When orthorhombic Cu2S2Se2SiZn [Fmm2] (at 300 K) is calculated with DFT (r2SCAN), the frequency below which heat is carried (50%) is 38 cm-1 and the frequency below which heat is carried (90%) is 64 cm-1.